DFT results

lead tin selenide Pb3SnSe4 in I4/mmm
functional: LAK
unit cell volume: 494.3 Å³
number of atoms in the cell: 16